1. C18H17ClN2O2 (P-1): r2SCAN+rVV10 energy of formation -0.08 eV/atom
2. C6H2Cl4 (P21/c): PET-MAD-S 1.6+D3(BJ) (machine-learned potential) (remark: doubtful: it relaxed to a cell whose proportions differ from the given one's by over 8%) energy of formation -0.14 eV/atom
3. rhombohedral Hg<sub>7</sub>S<sub>4</sub>Se<sub>3</sub> (R3m): AM05 (remark: doubtful: it includes the strain energy of another functional's geometry) energy of formation -0.17 eV/atom
4. Al2W3O12 (Pbcn): vdW-DF3-opt2 energy of formation -2.55 eV/atom
5. orthorhombic Ba<sub>2</sub>Mg<sub>5</sub>Sn<sub>3</sub> (Ibam): r2SCAN meta-GGA energy of formation -0.46 eV/atom
6. trigonal KGaUCl<sub>6</sub> (P-31c): r2SCAN+U energy of formation -1.84 eV/atom
7. InVO4 (Cmcm): r2SCAN+rVV10 energy of formation -2.31 eV/atom
8. GdTi<sub>0.75</sub>Ga<sub>0.25</sub>O<sub>3</sub> (Pnma), randomly substituted solid solution: r2SCAN+U energy of formation -3.42 eV/atom
9. RaMg2S2O (Immm): r2SCAN meta-GGA energy of formation -2.07 eV/atom
10. rhombohedral Sc<sub>3</sub>In<sub>3</sub>AlN<sub>7</sub> (R3m): r2SCAN+rVV10 (remark: doubtful: it includes the strain energy of another functional's geometry) energy of formation -1.12 eV/atom
11. trigonal La<sub>2</sub>PBr<sub>2</sub> (P-3m1): r2SCAN+D3(BJ) energy of formation -2.21 eV/atom
12. hexagonal elpasolite Cs<sub>2</sub>NaAlF<sub>6</sub> (R-3m): r2SCAN meta-GGA energy of formation -3.44 eV/atom
13. Nb2VS4 (Pmma): r2SCAN+rVV10 energy of formation -1.40 eV/atom
14. Co2Pt (Immm): r2SCAN meta-GGA energy of formation -0.05 eV/atom
15. YPdGa (Pnma): DFT (PBEsol) energy of formation -0.93 eV/atom
16. monoclinic ScInSb<sub>2</sub> (Pc): r2SCAN+rVV10 energy of formation -0.60 eV/atom